Q: What does r2SCAN meta-GGA give for silver gallate (AgGaO2) (space group Pna21)?
A: The unit cell volume (Z = 4) is 218.1 Å³ and the volume per atom is 13.63 Å³.

Q: What does WC give for wurtzite GaN (space group P63mc)?
A: The unit cell volume (Z = 2) is 46.10 Å³.

Task: estimate the r2SCAN meta-GGA result for Ti5ZnGa4 (space group P4/mmm).
Answer: unit cell volume 154.6 Å³ and number of formula units Z 1

Task: estimate the DFT-LDA result for CaGa3Zn (space group I-4m2).
Answer: cell volume 180.7 Å³ and number of atoms in the cell 10

Task: estimate the r2SCAN meta-GGA result for CaGe2O2Sr5 (space group I4/mmm).
Answer: volume of the conventional unit cell 497.0 Å³, number of formula units Z 2 and volume per atom 24.85 Å³

Task: estimate the PBEsol+U result for La2Si2O7 (space group C2/m).
Answer: cell volume 320.2 Å³, number of formula units Z 2 and volume per atom 14.55 Å³

Task: estimate the HSE06 hybrid DFT result for CdMg3Te4 (space group P-4m2).
Answer: conventional cell volume 273.8 Å³ and number of atoms in the cell 8

Q: What does r2SCAN meta-GGA give for GaAlS2 (space group P212121)?
A: The unit cell volume (16 atoms) is 364.6 Å³ and the volume per atom is 22.79 Å³.